DFT results

Compound & Symmetry & Functional & Result \\
\hline
C11b Ti$_2$Pd & - & EAM (force field) & unit cell volume 103.0 Å³; number of atoms in the cell 6 \\
1T-TiSe2 & P-3m1 & rVV10 & cell volume (Z = 1) 67.28 Å³; volume per atom 22.43 Å³ \\
Sr2AgReO6 & P21/c & r2SCAN & unit cell volume (Z = 2) 279.8 Å³ \\
ZrTi$_4$Co intermetallic & #123 & SevenNet-l3i5 (machine-learned potential) & volume of the unit cell (Z = 1) 103.9 Å³; volume per atom 17.31 Å³ \\